ZnMg$_{14}$Sb (space group No. 38); DFT (r2SCAN); quadrupole coupling size (Sb): 41.5 MHz; highest NQR line (Sb): 11.9 MHz
AlScO$_{3}$ perovskite (space group No. 62), point defect Zr$_{Sc}$; r²SCAN with HSE06 band edges (remark: further charges may be stable); transition level above valence band (+1/0): 5.61 eV; transition level below conduction band (+1/0): 0.96 eV